First-principles data

Crystal & Space group & Theory & Result \\
\hline
Y$_{2}$Ir$_{5}$B$_{4}$ & Fmmm & r2SCAN & volume of the conventional unit cell (44 atoms) 605.4 Å³; volume per atom 13.76 Å³ \\
Ni2CoGa & I4/mmm & r2SCAN & volume of the conventional unit cell (Z = 2) 89.76 Å³; volume per atom 11.22 Å³ \\
Co2Ir3 & R-3m & r2SCAN & volume of the conventional unit cell (hexagonal axes) 196.3 Å³; number of atoms in the cell 15 \\
ZnMnTeO$_{6}$ & P-31c & r2SCAN & volume of the conventional unit cell 192.4 Å³; number of formula units Z 2; volume per atom 10.69 Å³ \\
Ni$_{4}$Ag & Immm & r2SCAN & volume of the conventional unit cell (Z = 2) 119.4 Å³ \\
Ag$_{2}$SnGeCl$_{6}$ & R3 & r2SCAN+rVV10+SOC & volume of the conventional unit cell (hexagonal axes, 30 atoms) 810.6 Å³; volume per atom 27.02 Å³ \\
Cs$_{2}$Se & P6$_{3}$/mmc & PBEsol & volume of the conventional unit cell (6 atoms) 237.4 Å³ \\
Li3Ti6B14 & R-3m & r2SCAN & volume of the conventional unit cell (hexagonal axes) 661.0 Å³; number of formula units Z 3 \\
KAuS$_{2}$ & P4/mbm & r2SCAN+rVV10 & volume of the conventional unit cell 191.9 Å³; number of formula units Z 2 \\
Na$_{2}$HfF$_{6}$ & P-31m & PBEsol & volume of the conventional unit cell 125.9 Å³; number of formula units Z 1 \\
Mg$_{2}$Be$_{2}$Zn$_{3}$S$_{7}$ & Cm & r2SCAN & volume of the conventional unit cell 525.6 Å³; number of atoms in the cell 28 \\
Sr$_{2}$ZnO$_{3}$ & Imm2 & PBEsol & volume of the conventional unit cell 177.9 Å³; number of atoms in the cell 12 \\
K$_{2}$AgF$_{3}$ & P-3m1 & WC & volume of the conventional unit cell (6 atoms) 102.7 Å³ \\
wurtzite ZnTe & P63mc & PBE & volume of the conventional unit cell (Z = 2) 117.1 Å³ \\
CoIrPd & I4mm & r2SCAN & volume of the conventional unit cell 81.54 Å³; number of atoms in the cell 6 \\
AlB$_{2}$N$_{2}$As & P3m1 & rSCAN & volume of the conventional unit cell (Z = 1) 60.15 Å³ \\